Cs2Mg3AcF12 (space group R-3m) was studied in DFT (r2SCAN), where its E_f equals -3.55 eV/atom.